When TaWMo2Si8 (Pmmm) is calculated with HSE06, the N(E) within ~0.4 eV of EF is 0.170 states/eV per atom.
We ran r2SCAN on an In_Ir center in IrCo2Al3 (P4/mmm) (1 of 4 replaced) and found that its N(E) within ~0.4 eV of EF is 0.299 states/eV per atom, its spin polarization P close to the Fermi level is 28.12 % and its largest local spin magnetic moment μ_spin is 0.798 Bohr magnetons.
When CoRh3Sn8 (P422) is calculated with PBEsol, the N(E) within ~0.4 eV of EF is 0.438 states/eV per atom.
We ran MGGAC on a neutral v_Rh center (site 2 of 2) in Rh3Pd (I4/mmm) (32-atom supercell) and found that its N(E) within ~0.4 eV of EF is 1.461 states/eV per atom.
When W2MoAl3N6 (P3m1) is calculated with HSE06 (remark: doubtful: the cell's symmetry or starting geometry may have kept it from a lower structure), the N(E) within ~0.4 eV of EF is 0.186 states/eV per atom, the spin polarization P close to the Fermi level is -26.97 % and the largest local spin magnetic moment μ_spin is 0.384 Bohr magnetons.
We ran HSE06 on a neutral v_Co center in Sc2Co2Si (C2/m) (35-atom supercell) and found that its N(E) within ~0.4 eV of EF is 0.573 states/eV per atom.
When VMoS2Te2 (Cm) is calculated with r²SCAN+D3(BJ), the N(E) within ~0.4 eV of EF is 0.291 states/eV per atom, the spin polarization P close to the Fermi level is 3.20 % and the largest local spin magnetic moment μ_spin is 1.063 Bohr magnetons.
When Zr6Ta3Ir2Rh (Cmmm) ((100)-plane biaxial strain: +1.5%) is calculated with PBEsol, the N(E) within ~0.4 eV of EF is 0.899 states/eV per atom, the ΔE vs. the undeformed cell is 5.991 meV/atom and the mean biaxial stress (tension positive) is 3.376 GPa.
We ran vdW-DF-cx on ordered Mg2.5Cd2.5Y (Pmmm) (m/n superlattice, m = 1, n = 1) and found that its N(E) within ~0.4 eV of EF is 0.523 states/eV per atom.
When NbW2CN2 (Amm2) is calculated with r2SCAN, the N(E) within ~0.4 eV of EF is 0.294 states/eV per atom.
We ran r2SCAN on a neutral v_La center (site 2 of 2) in La3Pt4Ge2 (C2/m) (27-atom supercell) and found that its N(E) within ~0.4 eV of EF is 0.632 states/eV per atom.
We ran TM on a Mn_Cu center (site 1 of 3) in Co3AgCu3 (P6_3mc) (5.56% Mn doping) and found that its N(E) within ~0.4 eV of EF is 0.614 states/eV per atom, its spin polarization P close to the Fermi level is -47.19 % and its largest local spin magnetic moment μ_spin is 3.335 Bohr magnetons.
We ran PBEsol on NbWIr2 (Pmmm) and found that its N(E) within ~0.4 eV of EF is 0.704 states/eV per atom.
We ran HSE12s on In3Sn5 (Pmmm) and found that its N(E) within ~0.4 eV of EF is 0.475 states/eV per atom.
When Hf2Cu2Ga (P4/mbm) is calculated with vdW-DF-cx, the N(E) within ~0.4 eV of EF is 0.630 states/eV per atom.
When C18H12CuS12 (P-1) is calculated with LDA, the N(E) within ~0.4 eV of EF is 0.137 states/eV per atom.
We ran rev-vdW-DF2 on AlP2N3 (P-3m1) and found that its N(E) within ~0.4 eV of EF is 0.185 states/eV per atom.
When a neutral Mg-on-Ba antisite in Ba2Mg6Ga3 (P31m) (33-atom cell) is calculated with r2SCAN (remark: doubtful: the cell's symmetry or starting geometry may have kept it from a lower structure), the N(E) within ~0.4 eV of EF is 0.581 states/eV per atom.
We ran PBEsol on Fe2Si (P-3m1) and found that its N(E) within ~0.4 eV of EF is 0.673 states/eV per atom, its spin polarization P close to the Fermi level is 22.94 % and its largest local spin magnetic moment μ_spin is 2.551 Bohr magnetons.
When NaPt3O4 (Pm-3n) is calculated with r2SCAN, the N(E) within ~0.4 eV of EF is 0.178 states/eV per atom.
When AlIn5N5As (P-6m2) is calculated with HLE17, the N(E) within ~0.4 eV of EF is 0.154 states/eV per atom.
We ran PBEsol on NiCo3Si8 (Cmmm) ((001)-plane biaxial strain: -2.4%) and found that its N(E) within ~0.4 eV of EF is 0.269 states/eV per atom, its ΔE vs. the undeformed cell is 15.49 meV/atom and its mean biaxial stress (tension positive) is -8.781 GPa.
When In (P4132) is calculated with HSE06, the N(E) within ~0.4 eV of EF is 0.375 states/eV per atom.
When ZrTi2SnS8 (P2/m) ((001) in-plane biaxial strain of +1.5%, no out-of-plane cell relaxation) is calculated with rVV10, the N(E) within ~0.4 eV of EF is 0.177 states/eV per atom, the ΔE vs. the undeformed cell is 4.542 meV/atom and the mean biaxial stress (tension positive) is 2.151 GPa.
We ran r²SCAN+SOC on a neutral v_Cu center in IrRhCuSi (F-43m) (32-atom supercell) (remark: doubtful: the average over energy may be far from the value at the Fermi level itself, and can even change the other way) and found that its N(E) within ~0.4 eV of EF is 0.454 states/eV per atom.
When a neutral O_i center in W2Pt3Pd (Pmm2) (36-atom supercell) is calculated with r²SCAN+D3(BJ), the N(E) within ~0.4 eV of EF is 0.498 states/eV per atom.
When V2PtSi2 (P4/mbm) is calculated with PBEsol, the N(E) within ~0.4 eV of EF is 0.769 states/eV per atom.
We ran N12 on Zn substituting for As in Ni5As (C2/m) (1 in 6) and found that its N(E) within ~0.4 eV of EF is 1.431 states/eV per atom, its spin polarization P close to the Fermi level is -7.77 %, its total spin magnetic moment of the cell is 2.167 Bohr magnetons and its largest local spin magnetic moment μ_spin is 0.147 Bohr magnetons.
We ran optPBE-vdW on a neutral Pt vacancy (site 3 of 3) in HfPt3Se6Te2 (P3m1) (36-atom cell) and found that its N(E) within ~0.4 eV of EF is 0.373 states/eV per atom.
When a Ba_La center in La2AuIn8 (P4/mmm) (1 of 8 replaced) is calculated with PBEsol, the N(E) within ~0.4 eV of EF is 0.449 states/eV per atom.
We ran PBEsol on a neutral v_Sr center in SrPtAl6 (P4/mmm) (32-atom supercell) and found that its N(E) within ~0.4 eV of EF is 0.326 states/eV per atom.
When Pt2Pd3Cu (P4/mmm) is calculated with vdW-DF2, the N(E) within ~0.4 eV of EF is 1.545 states/eV per atom.